{"formula": "AuInAg2", "sg": "P4/mmm", "xc": "PET-OMat-S (machine-learned potential)", "unit cell volume [Å³]": 77.35, "number of formula units Z": 1}
{"formula": "Bi4Se3Te3", "sg": "P2/m", "xc": "PBE+D3(BJ)", "conventional cell volume [Å³]": 307.9, "number of formula units Z": 1}
{"formula": "Co2(PO4)(OH)", "sg": "Cc", "xc": "r²SCAN", "cell volume V (36 atoms) [Å³]": 374.8}
{"formula": "Pd7SnGe2", "sg": "I4/mmm", "xc": "PET-MAD-S 1.6 (machine-learned potential)", "unit cell volume (Z = 2) [Å³]": 323.4}
{"formula": "Hf9Ta7N24", "sg": "P-1", "xc": "r²SCAN", "unit cell volume [Å³]": 488.4, "number of atoms in the cell": 40, "volume per atom [Å³]": 12.21}
{"formula": "cubic SrGeO3", "xc": "RPBE", "cell volume (5 atoms) [Å³]": 58.95, "volume per atom [Å³]": 11.79}
{"formula": "CeMg2Si2-type BaPd2As2", "xc": "GGA-PBE", "unit cell volume [Å³]": 112.5, "number of formula units Z": 1, "volume per atom [Å³]": 22.49}
{"formula": "Li5V(PO4)2F2", "sg": "P21/c", "xc": "r²SCAN+U", "cell volume (Z = 4) [Å³]": 708.5}